First-principles data

According to PET-MAD-S 1.6 (machine-learned potential), rubidium hexafluorozirconate (Rb₂ZrF₆) in P3̄m1 has a conventional cell volume of 154.8 Å³, a number of formula units Z of 1 and a volume per atom of 17.20 Å³.

At the r2SCAN level, PtRhSi₂ in P2₁/m shows a volume of the conventional unit cell of 115.4 Å³, a number of formula units Z of 2 and a volume per atom of 14.42 Å³.

At the r2SCAN level, Ti3W2Zn in P4/mmm shows a cell volume (6 atoms) of 95.00 Å³ and a volume per atom of 15.83 Å³.

According to r2SCAN, As₂In₇N₃Sb₂ in P1 has a unit cell volume (Z = 1) of 326.5 Å³.

At the r2SCAN level, CaMgGe2O6 in C2/c shows a cell volume (Z = 4) of 489.6 Å³ and a volume per atom of 12.24 Å³.

According to PET-OMat-S (machine-learned potential), IrPdTa₆ in I4/mmm has a unit cell volume (16 atoms) of 277.7 Å³.

At the PET-OMAD-S+D3(BJ) (machine-learned potential) level, AlOBr in Pmmn shows a cell volume (Z = 2) of 94.62 Å³ and a volume per atom of 15.77 Å³.

According to AM05, O₄SiSn in Cmmm has a volume of the conventional unit cell of 121.8 Å³, a number of formula units Z of 2 and a volume per atom of 10.15 Å³.

At the revPBE+D3 level, potassium orthotungstate (K₂WO₄) in C2/m shows a unit-cell volume of 527.8 Å³ and a number of atoms in the cell of 28.

According to r²SCANh, AsO₁₃Pb₄Sn₂Ta in C2 has a volume of the unit cell of 1142 Å³ and a number of formula units Z of 4.

At the PET-OMAD-S (machine-learned potential) level, As₄Cd₂SiSn in Fmm2 shows a unit cell volume of 826.7 Å³, a number of formula units Z of 4 and a volume per atom of 25.84 Å³.

At the revPBE level, HoPt₃ in Pm3̄m shows a unit cell volume of 70.44 Å³ and a number of atoms in the cell of 4.

At the PBEsol level, GeO₂Se₂Sr₂ in C2/m shows a unit-cell volume (14 atoms) of 275.3 Å³.

According to PBEsol, Zn3WN4 in I-42m has a volume of the unit cell (16 atoms) of 192.9 Å³.

At the PBEsol level, In₃MgZr₂ in P4/mmm shows a volume of the conventional unit cell of 129.1 Å³ and a number of formula units Z of 1.

At the PET-OMAD-S (machine-learned potential) level, SnGe9 in Imm2 shows a unit-cell volume of 477.8 Å³, a number of formula units Z of 2 and a volume per atom of 23.89 Å³.

According to PBEsol, CdMgMnO₃ in P3m1 has a unit-cell volume (12 atoms) of 164.3 Å³.

At the PBEsol level, Cu₃InTe₄Tl₂ in P4₂/mcm shows a conventional cell volume of 509.2 Å³ and a number of atoms in the cell of 20.

According to r²SCAN+rVV10, Hf3Zr2FeSb3 in P-62m has a unit cell volume (18 atoms) of 364.3 Å³.

According to r²SCAN+rVV10, Cu11Mg4Sn4SbPo4Te16 in I-42m has a unit-cell volume (Z = 2) of 2375 Å³.

According to r2SCAN, ordered Ba₀.₅Sr₁.₅Zn in P4mm has a unit cell volume of 233.2 Å³, a number of atoms in the cell of 6 and a volume per atom of 38.87 Å³.

At the r2SCAN level, Ag₅AuBiCs₁₂Se₄Ta₅Te₂₀ in C2 shows a unit cell volume (Z = 2) of 4001 Å³ and a volume per atom of 41.68 Å³.

At the LDA level, ordered Zr₀.₅Ti₀.₅S₂ in P3̄m1 shows a unit cell volume of 115.2 Å³, a number of atoms in the cell of 6 and a volume per atom of 19.19 Å³.

According to MACE-MPA-0 (machine-learned potential), Hf2SnSiO8 in Cmm2 has a unit cell volume of 272.9 Å³, a number of formula units Z of 2 and a volume per atom of 11.37 Å³.